Computed values

1. LiGaSi2As4 (space group I-4): r2SCAN meta-GGA unit-cell volume (16 atoms) 344.8 Å³, volume per atom 21.55 Å³
2. Cu2RhAl3 (space group Cmmm): r2SCAN+rVV10 volume of the conventional unit cell 155.4 Å³, number of formula units Z 2